{"formula": "YCuSTe", "sg": "R3̄m", "xc": "DFT (PBEsol)", "cell volume (hexagonal axes) [Å³]": 545.8, "number of atoms in the cell": 24}
{"formula": "LiSr₃As₂H", "sg": "Pnma", "xc": "DFT (r2SCAN)", "cell volume [Å³]": 680.4, "number of atoms in the cell": 28, "volume per atom [Å³]": 24.30}
{"formula": "TiMo", "sg": "Pm-3m", "xc": "DFT (PBE)", "cell volume [Å³]": 31.91, "number of atoms in the cell": 2}
{"formula": "Rb₄Al₃GaSi₂Ge₂", "sg": "Imm2", "xc": "PET-MAD-S 1.6 (machine-learned potential)", "cell volume [Å³]": 724.5, "number of formula units Z": 2}
{"formula": "Ca₂MgGe₂O₇", "sg": "P4̄2₁m", "xc": "DFT (r2SCAN)", "cell volume (Z = 2) [Å³]": 327.8}
{"formula": "Co", "sg": "Fm-3m", "xc": "PET-OMat-S (machine-learned potential)", "cell volume [Å³]": 43.47, "number of atoms in the cell": 4}
{"formula": "C₉H₁₅NOS", "sg": "P1̄", "xc": "r2SCAN+rVV10", "cell volume [Å³]": 455.2, "number of atoms in the cell": 54}
{"formula": "WMo₃", "sg": "Cmmm", "xc": "DFT (r2SCAN)", "cell volume [Å³]": 125.8, "number of atoms in the cell": 8}
{"formula": "SrHgO₂", "sg": "R3̄m", "xc": "DFT (LDA)", "cell volume (hexagonal axes) [Å³]": 227.9, "number of formula units Z": 3, "volume per atom [Å³]": 18.99}
{"formula": "Sr₄Ca₃Ag₂", "sg": "C2/m", "xc": "DFT (r2SCAN)", "cell volume (18 atoms) [Å³]": 746.6, "volume per atom [Å³]": 41.48}
{"formula": "B4 ZnO", "xc": "B3LYP", "cell volume (Z = 2) [Å³]": 49.04, "volume per atom [Å³]": 12.26}
{"formula": "Ti₄NbRu₃", "sg": "Pmmm", "xc": "DFT (r2SCAN)", "cell volume [Å³]": 120.4, "number of formula units Z": 1}
{"formula": "ScAlZr₂N₂", "sg": "P6₃/mmc", "xc": "DFT (r2SCAN)", "cell volume [Å³]": 176.6, "number of formula units Z": 2, "volume per atom [Å³]": 14.72}
{"formula": "TaAuPtPd", "sg": "I4̄m2", "xc": "DFT (PBEsol)", "cell volume [Å³]": 125.0, "number of formula units Z": 2, "volume per atom [Å³]": 15.63}
{"formula": "In2S3", "sg": "R-3c", "xc": "BLYP", "cell volume (hexagonal axes, Z = 6) [Å³]": 744.5}
{"formula": "Hf₂Zn₃Ga", "sg": "Pmm2", "xc": "MACE-MPA-0 (machine-learned potential)", "cell volume (Z = 1) [Å³]": 101.1, "volume per atom [Å³]": 16.86}
{"formula": "Nb4N3", "sg": "Cmmm", "xc": "DFT (r2SCAN)", "cell volume (14 atoms) [Å³]": 166.5}
{"formula": "In₃GaAlN₅", "sg": "R3m", "xc": "DFT (r2SCAN)", "cell volume (hexagonal axes) [Å³]": 411.2, "number of formula units Z": 3}
{"formula": "PdCoPt₂", "sg": "P4/mmm", "xc": "DFT (PBEsol)", "cell volume [Å³]": 55.63, "number of atoms in the cell": 4}
{"formula": "Ba₂ScBiN₆", "sg": "P4/mmm", "xc": "r2SCAN+SOC", "cell volume (Z = 1) [Å³]": 161.3}
{"formula": "Zr₂Co₂Pb", "sg": "Cmmm", "xc": "DFT (r2SCAN)", "cell volume (10 atoms) [Å³]": 183.0, "volume per atom [Å³]": 18.30}
{"formula": "Zr₂TeSe", "sg": "Amm2", "xc": "DFT (PBEsol)", "cell volume (24 atoms) [Å³]": 510.3}
{"formula": "Ta₃SnS₆", "sg": "P6₃/mcm", "xc": "MACE-MPA-0 (machine-learned potential)", "cell volume [Å³]": 432.8, "number of formula units Z": 2}
{"formula": "In₂SnTe₃S₂", "sg": "P1", "xc": "DFT (PBEsol)", "cell volume [Å³]": 288.1, "number of formula units Z": 1, "volume per atom [Å³]": 36.01}
{"formula": "Li₂AgSb", "sg": "Cmcm", "xc": "PET-OMat-S (machine-learned potential)", "cell volume [Å³]": 332.2, "number of atoms in the cell": 16}
{"formula": "Sn₂TaF₉", "sg": "P3̄m1", "xc": "hybrid DFT (HSE06)", "cell volume (12 atoms) [Å³]": 230.6}
{"formula": "Ba₃GaO₅", "sg": "I4/mcm", "xc": "DFT (r2SCAN)", "cell volume (Z = 4) [Å³]": 620.3}
{"formula": "Sr₂SnO₄", "sg": "Pbam", "xc": "DFT (r2SCAN)", "cell volume [Å³]": 207.3, "number of formula units Z": 2}
{"formula": "NbPd₇", "sg": "Fmmm", "xc": "MACE-MPA-0 (machine-learned potential)", "cell volume (32 atoms) [Å³]": 497.8}
{"formula": "MgNiPdSn₂", "sg": "P3m1", "xc": "DFT (r2SCAN)", "cell volume [Å³]": 92.65, "number of formula units Z": 1}
{"formula": "InF", "sg": "P4/nmm", "xc": "r2SCAN+rVV10", "cell volume (4 atoms) [Å³]": 73.72}
{"formula": "CuHgSe2", "sg": "I-42d", "xc": "hybrid DFT (HSE06)", "cell volume [Å³]": 391.4, "number of formula units Z": 4}